formula, space group, functional, result
NbS₂, P6₃mc, hybrid DFT (HSE06), magnitude of the largest Nb magnetic moment within atomic spheres 0.50 μ_B
NiAmAtO₆, P312, hybrid DFT (HSE06), magnitude of the largest Am magnetic moment within atomic spheres 4.40 μ_B; magnitude of the largest Ni magnetic moment within atomic spheres 1.64 μ_B; magnitude of the largest O magnetic moment within atomic spheres 0.11 μ_B
CaMn(HAsO₄)₂·2H₂O, P1̄, hybrid DFT (HSE06), magnitude of the largest Mn magnetic moment within atomic spheres 4.27 μ_B
Ca₂N₂S, C2/c, hybrid DFT (HSE06), magnitude of the largest N magnetic moment within atomic spheres 0.30 μ_B
La₂CoPdO₆, P2₁/c, hybrid DFT (HSE06), magnitude of the largest Co magnetic moment within atomic spheres 2.54 μ_B
TaTe₂, Fmm2, hybrid DFT (HSE06), magnitude of the largest Ta magnetic moment within atomic spheres 0.53 μ_B
TlCaVBr₆, C2/c, hybrid DFT (HSE06), magnitude of the largest V magnetic moment within atomic spheres 1.85 μ_B
Sr₅Fe₅O₁₄, Pmmm, hybrid DFT (HSE06), magnitude of the largest Fe magnetic moment within atomic spheres 3.68 μ_B; magnitude of the largest O magnetic moment within atomic spheres 0.13 μ_B
Cd₂RhNpO₈, Cmmm, hybrid DFT (HSE06), magnitude of the largest Rh magnetic moment within atomic spheres 0.80 μ_B; magnitude of the largest O magnetic moment within atomic spheres 0.41 μ_B
LaUMoO6, P-31c, hybrid DFT (HSE06), magnitude of the largest Mo magnetic moment within atomic spheres 1.60 μ_B
Rb₂TlUCl₈, P2/m, hybrid DFT (HSE06), magnitude of the largest U magnetic moment within atomic spheres 1.07 μ_B
ZnMn₂F₆, Pnnm, hybrid DFT (HSE06), magnitude of the largest Mn magnetic moment within atomic spheres 4.25 μ_B
Cs2Cu(SO4)2·6H2O, P21/c, hybrid DFT (HSE06), magnitude of the largest Cu magnetic moment within atomic spheres 0.81 μ_B
CeBiOS₂, P4/nmm, hybrid DFT (HSE06), magnitude of the largest Ce magnetic moment within atomic spheres 0.88 μ_B
AgSeO₄, P1̄, hybrid DFT (HSE06), magnitude of the largest Ag magnetic moment within atomic spheres 0.54 μ_B; magnitude of the largest O magnetic moment within atomic spheres 0.11 μ_B
KSrFeF₆, P312, hybrid DFT (HSE06), magnitude of the largest Fe magnetic moment within atomic spheres 4.14 μ_B
Mn3Nb(PO4)4, P1, hybrid DFT (HSE06), magnitude of the largest Mn magnetic moment within atomic spheres 4.18 μ_B
Tl₆CoCl₈, R3̄m, hybrid DFT (HSE06), magnitude of the largest Co magnetic moment within atomic spheres 2.71 μ_B
Pd₂MoO₆, P4₂/mnm, hybrid DFT (HSE06), magnitude of the largest Pd magnetic moment within atomic spheres 0.52 μ_B
BaUNbO₆, P3̄1c, hybrid DFT (HSE06), magnitude of the largest U magnetic moment within atomic spheres 0.88 μ_B
LiZn₅F₁₂, Cmmm, hybrid DFT (HSE06), magnitude of the largest Zn magnetic moment within atomic spheres 0.11 μ_B; magnitude of the largest F magnetic moment within atomic spheres 0.11 μ_B
Mg₈V₅O₁₆, P1, hybrid DFT (HSE06), magnitude of the largest V magnetic moment within atomic spheres 1.51 μ_B
Ca3Fe4V6O24, P-1, hybrid DFT (HSE06), magnitude of the largest Fe magnetic moment within atomic spheres 4.03 μ_B
LiV2O2F3, Cc, hybrid DFT (HSE06), magnitude of the largest V magnetic moment within atomic spheres 1.53 μ_B